First-principles data

r2SCAN with HSE06 band edges predicts that Zr on Y's site in NaY(PO4)F in C2/m (in the growth that favours it most) has a defect formation energy at the valence band maximum (q = +1) of -3.55 eV, a defect formation energy at the valence band maximum (q = 0) of 1.84 eV and a defect formation energy at the valence band maximum (q = -1) of 8.76 eV.
r2SCAN+rVV10 with HSE06 band edges gives antisite bismuth on the selenium sublattice in Ca2Bi2Se5 in P-3m1 (site 2d at 1/3 2/3 0.41, in the growth that favours it most) (remark: further charges may be stable) a defect formation energy at the valence band maximum (q = +3) of -0.65 eV, a defect formation energy at the valence band maximum (q = +2) of 0.26 eV, a defect formation energy at the valence band maximum (q = +1) of 0.47 eV, a defect formation energy at the valence band maximum (q = 0) of 1.13 eV and a defect formation energy at the valence band maximum (q = -1) of 1.38 eV.
r2SCAN with HSE06 band edges gives Cu on Be's site in BeTe in F-43m (in the growth that favours it most) a defect formation energy at the valence band maximum (q = 0) of 0.77 eV and a defect formation energy at the valence band maximum (q = -1) of 1.25 eV.
r2SCAN with HSE06 band edges predicts that a missing scandium atom in SrAgScSe3 in Pnma (in the growth that favours it most) has a defect formation energy at the valence band maximum (q = -3) of 2.83 eV.
r2SCAN+rVV10 with HSE06 band edges gives a missing cadmium atom in Cu2CdGeTe2Se2 in Fmm2 (in the growth that favours it most) a defect formation energy at the valence band maximum (q = 0) of 1.20 eV, a defect formation energy at the valence band maximum (q = -1) of 1.23 eV and a defect formation energy at the valence band maximum (q = -2) of 1.35 eV.
r2SCAN with HSE06 band edges predicts that interstitial titanium in baddeleyite-type titanium(IV) oxide in P2_1/c (in the growth that favours it most) (remark: further charges may be stable) has a defect formation energy at the valence band maximum (q = +4) of -7.05 eV and a defect formation energy at the valence band maximum (q = +3) of -4.96 eV.
r2SCAN with HSE06 band edges gives bismuth-site nitrogen in Ti2Ni2AlBi in I-42d (in the growth that favours it most) a defect formation energy at the valence band maximum (q = 0) of 6.38 eV, a defect formation energy at the valence band maximum (q = -1) of 6.79 eV, a defect formation energy at the valence band maximum (q = -2) of 7.46 eV, a defect formation energy at the valence band maximum (q = -3) of 8.27 eV and a defect formation energy at the valence band maximum (q = -4) of 9.12 eV.
r2SCAN with HSE06 band edges gives a missing gallium atom in BaCaGa4O8 in Imm2 (in the growth that favours it most) a defect formation energy at the valence band maximum (q = -3) of 13.49 eV.
r2SCAN with HSE06 band edges predicts that oxygen-site chlorine in ilmenite-type zinc tin trioxide in R-3 (in the growth that favours it most) (remark: further charges may be stable) has a defect formation energy at the valence band maximum (q = 0) of 2.27 eV.
r2SCAN+rVV10 with HSE06 band edges gives tellurium-site fluorine in Ga2TeS2 in I4_1md (in the growth that favours it most) a defect formation energy at the valence band maximum (q = +1) of 0.67 eV, a defect formation energy at the valence band maximum (q = 0) of 1.99 eV and a defect formation energy at the valence band maximum (q = -1) of 3.54 eV.
r2SCAN with HSE06 band edges gives interstitial Ta in M'-LuTaO4 in P2/c (in the growth that favours it most) a defect formation energy at the valence band maximum (q = +5) of -12.78 eV, a defect formation energy at the valence band maximum (q = +4) of -9.77 eV, a defect formation energy at the valence band maximum (q = +3) of -6.65 eV, a defect formation energy at the valence band maximum (q = +2) of -3.08 eV and a defect formation energy at the valence band maximum (q = 0) of 4.99 eV.
r2SCAN with HSE06 band edges predicts that a missing zinc atom in MgZn2(AsO4)2 in P2_1/c (in the growth that favours it most) (remark: further charges may be stable) has a defect formation energy at the valence band maximum (q = +2) of 2.18 eV, a defect formation energy at the valence band maximum (q = +1) of 3.10 eV, a defect formation energy at the valence band maximum (q = 0) of 4.13 eV, a defect formation energy at the valence band maximum (q = -1) of 5.39 eV and a defect formation energy at the valence band maximum (q = -2) of 7.72 eV.
r2SCAN with HSE06 band edges predicts that antisite sulfur on the boron sublattice in Sr3B2S6 in C2/c (in the growth that favours it most) has a defect formation energy at the valence band maximum (q = +1) of 0.04 eV, a defect formation energy at the valence band maximum (q = 0) of 1.14 eV, a defect formation energy at the valence band maximum (q = -1) of 2.50 eV, a defect formation energy at the valence band maximum (q = -2) of 5.35 eV and a defect formation energy at the valence band maximum (q = -3) of 7.89 eV.
r2SCAN with HSE06 band edges predicts that a missing yttrium atom in cubic pyrochlore yttrium digermanate (in the growth that favours it most) has a defect formation energy at the valence band maximum (q = +3) of 3.60 eV, a defect formation energy at the valence band maximum (q = 0) of 6.03 eV, a defect formation energy at the valence band maximum (q = -2) of 8.02 eV and a defect formation energy at the valence band maximum (q = -3) of 9.76 eV.
r2SCAN+rVV10 with HSE06 band edges predicts that In on Cd's site in HgCd7Te8 in F-43m (site 24g at 0.0 0.25 0.25, in the growth that favours it most) has a defect formation energy at the valence band maximum (q = +1) of -0.61 eV, a defect formation energy at the valence band maximum (q = 0) of 0.66 eV and a defect formation energy at the valence band maximum (q = -1) of 2.65 eV.
r2SCAN with HSE06 band edges predicts that holmium-site erbium in LiHo3Ge2O8F2 in C2/c (site 4e at 0 0.71 0.25, in the growth that favours it most) (remark: further charges may be stable) has a defect formation energy at the valence band maximum (q = 0) of 0.00 eV.
r2SCAN with HSE06 band edges gives germanium-site aluminum in Sn3GeO8 in Immm (in the growth that favours it most) (remark: further charges may be stable) a defect formation energy at the valence band maximum (q = +1) of 2.11 eV and a defect formation energy at the valence band maximum (q = -1) of 2.57 eV.
r2SCAN with HSE06 band edges gives bismuth-site tin in bismuth tetratitanate (Bi2Ti4O11) in C2/c (in the growth that favours it most) a defect formation energy at the valence band maximum (q = +1) of -0.41 eV, a defect formation energy at the valence band maximum (q = 0) of 1.78 eV and a defect formation energy at the valence band maximum (q = -1) of 3.65 eV.
r2SCAN with HSE06 band edges predicts that barium-site potassium in NiAs-type baria (in the growth that favours it most) has a defect formation energy at the valence band maximum (q = 0) of 0.69 eV and a defect formation energy at the valence band maximum (q = -1) of 1.13 eV.
r2SCAN+rVV10 with HSE06 band edges gives titanium-site aluminum in TiSnO3 in P2_1/m (in the growth that favours it most) a defect formation energy at the valence band maximum (q = +1) of 0.55 eV, a defect formation energy at the valence band maximum (q = 0) of 1.08 eV and a defect formation energy at the valence band maximum (q = -1) of 1.68 eV.
r2SCAN with HSE06 band edges gives F on O's site in Hf2ON2 in P1 (site 1a at 0.52 0.99 0.7, in the growth that favours it most) a defect formation energy at the valence band maximum (q = +1) of -1.51 eV and a defect formation energy at the valence band maximum (q = 0) of 1.64 eV.
r2SCAN with HSE06 band edges predicts that calcium-site sodium in alpha-calcium difluoride (in the growth that favours it most) (remark: further charges may be stable) has a defect formation energy at the valence band maximum (q = 0) of 0.58 eV and a defect formation energy at the valence band maximum (q = -1) of 3.19 eV.
r2SCAN+rVV10 with HSE06 band edges predicts that platinum-site samarium in Pt2SnS6 in C2/m (in the growth that favours it most) (remark: further charges may be stable) has a defect formation energy at the valence band maximum (q = 0) of 2.38 eV and a defect formation energy at the valence band maximum (q = -1) of 2.88 eV.
r2SCAN with HSE06 band edges gives Ge vacancy in Cu2GeS3 in Imm2 (in the growth that favours it most) (remark: further charges may be stable) a defect formation energy at the valence band maximum (q = 0) of 2.86 eV, a defect formation energy at the valence band maximum (q = -1) of 3.05 eV, a defect formation energy at the valence band maximum (q = -2) of 3.40 eV and a defect formation energy at the valence band maximum (q = -3) of 4.88 eV.